Simulation summary

r²SCAN predicts that Al$_4$LaYb (No. 216) has a cell volume V of 509.3 Å³ and a number of formula units Z of 4.

PET-OMat-S (machine-learned potential) gives CHf$_2$V (No. 194) a unit cell volume (Z = 2) of 127.6 Å³ and a volume per atom of 15.95 Å³.

r²SCAN predicts that AgGaO$_5$Si (No. 129) has a cell volume of 188.0 Å³, a number of formula units Z of 2 and a volume per atom of 11.75 Å³.

GGA-PBE gives B$_2$C$_2$Co$_2$Rh$_3$ (No. 194) a unit cell volume of 177.5 Å³, a number of formula units Z of 2 and a volume per atom of 9.860 Å³.

rev-vdW-DF2 predicts that LiInTe2 (R3m) has a unit cell volume (hexagonal axes, Z = 3) of 400.0 Å³.

GGA-PBE gives In3AlGaN2Sb3 (Cm) a unit cell volume of 477.7 Å³, a number of atoms in the cell of 20 and a volume per atom of 23.89 Å³.

MACE-MPA-0 (machine-learned potential) gives LuAP (No. 74) a unit cell volume (Z = 4) of 201.4 Å³ and a volume per atom of 10.07 Å³.

r2SCAN+U+rVV10 predicts that MoHC$_2$O$_3$Cl$_6$ (No. 2) has a unit-cell volume of 504.9 Å³ and a number of atoms in the cell of 26.

r²SCAN predicts that LaMo$_2$N$_6$Y (No. 38) has a volume of the unit cell (20 atoms) of 287.7 Å³.

SevenNet-0 (machine-learned potential) gives Al$_8$Co$_3$Cu$_3$Ni$_2$ (No. 25) a cell volume V (Z = 1) of 198.8 Å³.

LAK gives Ni5GeAs (P4/mmm) a unit cell volume of 87.58 Å³ and a number of atoms in the cell of 7.

GGA-PBEsol predicts that Mg2MnN3 (P-1) has a unit-cell volume (Z = 2) of 138.9 Å³.